Simulation summary

When CrTi2Te6 (C2/m, monoclinic) is calculated with r2SCAN+rVV10, the mean Bader basin volume V_Bader of Cr is 12.0 Å3, the mean Bader basin volume V_Bader of Ti is 10.9 Å3 and the mean Bader basin volume V_Bader of Te is 34.9 Å3.

When RuTa4S8 (P63/mmc, hexagonal) is calculated with r2SCAN meta-GGA, the mean Bader basin volume V_Bader of Ru is 14.1 Å3, the mean Bader basin volume V_Bader of Ta is 13.0 Å3 and the mean Bader basin volume V_Bader of S is 20.4 Å3.

We ran r2SCAN+U on Rb2RaU2O7 (I4/mmm) and found that its mean Bader basin volume V_Bader of Rb is 26.8 Å3, its mean Bader basin volume V_Bader of Ra is 25.8 Å3, its mean Bader basin volume V_Bader of U is 15.4 Å3 and its mean Bader basin volume V_Bader of O is 15.9 Å3.

We ran r2SCAN+rVV10 on PbIrCl6 (P-1, triclinic) and found that its mean Bader basin volume V_Bader of Pb is 22.8 Å3, its mean Bader basin volume V_Bader of Ir is 13.9 Å3 and its mean Bader basin volume V_Bader of Cl is 27.0 Å3.

We ran r2SCAN meta-GGA on RbRhF4 (I4/mcm, tetragonal) and found that its mean Bader basin volume V_Bader of Rb is 25.7 Å3, its mean Bader basin volume V_Bader of Rh is 12.0 Å3 and its mean Bader basin volume V_Bader of F is 13.8 Å3.

When Sr3Ga3SbSi2O14 (P321, trigonal) is calculated with r2SCAN meta-GGA, the mean Bader basin volume V_Bader of Sr is 17.2 Å3, the mean Bader basin volume V_Bader of Ga is 8.1 Å3, the mean Bader basin volume V_Bader of Sb is 8.7 Å3, the mean Bader basin volume V_Bader of Si is 2.9 Å3 and the mean Bader basin volume V_Bader of O is 15.2 Å3.

When Hf2Pd3Pt (P4mm) is calculated with r2SCAN meta-GGA, the mean Bader basin volume V_Bader of Hf is 12.6 Å3, the mean Bader basin volume V_Bader of Pd is 18.5 Å3 and the mean Bader basin volume V_Bader of Pt is 20.8 Å3.

When YAm5N6 (C2/m) is calculated with r2SCAN meta-GGA, the mean Bader basin volume V_Bader of Y is 13.4 Å3, the mean Bader basin volume V_Bader of Am is 17.9 Å3 and the mean Bader basin volume V_Bader of N is 13.8 Å3.

We ran r2SCAN meta-GGA on WMo3 (R-3m) and found that its mean Bader basin volume V_Bader of W is 16.8 Å3 and its mean Bader basin volume V_Bader of Mo is 15.4 Å3.

When Ge2As2O7 (P-1, triclinic) is calculated with r2SCAN meta-GGA, the mean Bader basin volume V_Bader of Ge is 7.8 Å3, the mean Bader basin volume V_Bader of As is 17.7 Å3 and the mean Bader basin volume V_Bader of O is 16.4 Å3.

We ran r2SCAN meta-GGA on Sc3Ag4Ge4 (Immm, orthorhombic) and found that its mean Bader basin volume V_Bader of Sc is 12.5 Å3, its mean Bader basin volume V_Bader of Ag is 19.5 Å3 and its mean Bader basin volume V_Bader of Ge is 22.1 Å3.

When LaRh2Al3 (Cmcm, orthorhombic) is calculated with r2SCAN meta-GGA, the mean Bader basin volume V_Bader of La is 23.4 Å3, the mean Bader basin volume V_Bader of Rh is 28.2 Å3 and the mean Bader basin volume V_Bader of Al is 10.3 Å3.

When Ca3Zn (Pnma, orthorhombic) is calculated with r2SCAN meta-GGA, the mean Bader basin volume V_Bader of Ca is 22.6 Å3 and the mean Bader basin volume V_Bader of Zn is 69.9 Å3.

When MgAu2 (Cmcm) is calculated with r2SCAN meta-GGA, the mean Bader basin volume V_Bader of Mg is 5.7 Å3 and the mean Bader basin volume V_Bader of Au is 23.2 Å3.

When Ba2Sr3Al9 (R-3m) is calculated with r2SCAN meta-GGA, the mean Bader basin volume V_Bader of Ba is 28.8 Å3, the mean Bader basin volume V_Bader of Sr is 21.2 Å3 and the mean Bader basin volume V_Bader of Al is 27.6 Å3.

When CsAtF2 (R-3m, rhombohedral) is calculated with r2SCAN meta-GGA, the mean Bader basin volume V_Bader of Cs is 38.2 Å3, the mean Bader basin volume V_Bader of At is 53.8 Å3 and the mean Bader basin volume V_Bader of F is 17.5 Å3.